First-principles data

compound  symmetry  case  theory  result
HfTiC  Cmmm  -  PBEsol  lowest optical phonon frequency at Γ (imaginary shown as negative) 68.71 1/cm; electron-phonon mass enhancement parameter λ 0.310; electronic mean free path at T = 300 K 5.648 nm
CoTi2  Fm-3m  -  PBEsol  lowest optical phonon frequency at Γ (imaginary shown as negative) 243.8 1/cm
HfVB2  #123  -  PBEsol  lowest optical phonon frequency at Γ (imaginary shown as negative) 186.3 1/cm; phonon contribution to the basal-plane electrical resistivity at 300 K 9.047 μΩ cm; 300 K lattice-scattering resistivity along c 9.371 μΩ cm; electron-phonon mass enhancement parameter λ 0.323; electronic mean free path at T = 300 K 10.65 nm
rhombohedral barium titanium oxide  #160  uniaxially strained by -3% along [0001]  PBEsol  lowest optical phonon frequency at Γ (imaginary shown as negative) 119.9 1/cm
lanthanum orthoniobate  #88  +0.5% equibiaxial strain in (001)  PET-MAD-S 1.6+D3(BJ) (machine-learned potential)  lowest optical phonon frequency at Γ (imaginary shown as negative) 79.88 1/cm
ScAg2Cd  #225  -  PBEsol  lowest optical phonon frequency at Γ (imaginary shown as negative) 96.40 1/cm
AgLi  I41/amd  on the lattice of AgAl  LDA  lowest optical phonon frequency at Γ (imaginary shown as negative) 111.8 1/cm
ordered Hg0.5Zn0.5Te  #115  in the CdZnTe2 lattice  PBE  lowest optical phonon frequency at Γ (imaginary shown as negative) 29.01 1/cm
wurtzite cuprous hydride  -  -1% equibiaxial strain in (10-10)  PBE  lowest optical phonon frequency at Γ (imaginary shown as negative) 88.34 1/cm
ZrSiC2  R3m  -  MACE-MPA-0 (machine-learned potential)  lowest optical phonon frequency at Γ (imaginary shown as negative) 38.43 1/cm
B2NP  #115  -  PET-MAD-S 1.6+D3(BJ) (machine-learned potential)  lowest optical phonon frequency at Γ (imaginary shown as negative) 278.8 1/cm
GaAl3NSb3  #8  -  PET-MAD-S 1.6 (machine-learned potential)  lowest optical phonon frequency at Γ (imaginary shown as negative) -118.8 1/cm